First-principles data

Q: What does r2SCAN give for Ca2NiSi (Pnma) (remark: only rough, in a semimetal)?
A: The ratio of the second-largest to the largest principal plasma energy is 0.39.